| Formula | Symmetry | Functional | Remark | Result |
|---|---|---|---|---|
| hexagonal GdRhSnH₂ | P6₃/mmc | r²SCAN | - | volume of the unit cell 145.6 Å³; number of formula units Z 2; volume per atom 14.56 Å³ |
| RbAlSi | P63/mmc | r²SCAN | - | volume of the unit cell (6 atoms) 182.3 Å³ |
| hcp Y | - | MEAM (force field) | - | volume of the unit cell 66.35 Å³; number of atoms in the cell 2; volume per atom 33.17 Å³ |
| hexagonal FePdS₂ | P6̄m2 | r²SCAN | doubtful | volume of the unit cell (Z = 1) 63.92 Å³; volume per atom 15.98 Å³ |
| SrMn2P2 | P-3m1 | r2SCAN+rVV10 | - | volume of the unit cell 104.3 Å³; number of atoms in the cell 5 |
| monoclinic Bi₂MoO₆ | P2₁/c | HSE06+D3 | D3 may have made this false | volume of the unit cell 2115 Å³; number of formula units Z 16 |
| Hf2N2Se | Immm | GGA-PBEsol | - | volume of the unit cell (10 atoms) 170.9 Å³ |
| CaSi4O4 | I41/amd | GGA-PBEsol | - | volume of the unit cell 752.9 Å³; number of atoms in the cell 36 |